First-principles data

| compound | space group | theory | DOS(E_F) [per eV per atom] |
|---|---|---|---|
| Mn6SbO12 | R-3 | r²SCAN+U | 0.20 |